{"formula": "Cs3AuGe4", "sg": "No. 59", "case": "valence-band holes", "xc": "HSE06 with spin–orbit coupling", "max. power factor/τ (T = 300 K) [×10¹⁰ W/(m K² s)]": 24, "max. power factor/τ (T = 600 K) [×10¹⁰ W/(m K² s)]": 61, "max. power factor/τ (T = 900 K) [×10¹⁰ W/(m K² s)]": 94}
{"formula": "Er(OH)2Cl", "sg": "No. 11", "xc": "r2SCAN+rVV10", "bulk modulus (K) [GPa]": 57.8}
{"formula": "BaPtAl6", "sg": "P4/mmm", "xc": "r2SCAN meta-GGA", "stiffness coefficient c11 [GPa]": 156, "stiffness coefficient c12 [GPa]": 29.0, "stiffness coefficient c13 [GPa]": 49.3, "stiffness coefficient c33 [GPa]": 147, "stiffness coefficient c44 [GPa]": 50.3, "stiffness coefficient c66 [GPa]": 40.9}
{"formula": "RbHfF5", "sg": "No. 64", "xc": "r2SCAN meta-GGA", "⟨q_Bader⟩(Rb) [e]": 0.93, "⟨q_Bader⟩(Hf) [e]": 2.93, "⟨q_Bader⟩(F) [e]": -0.77}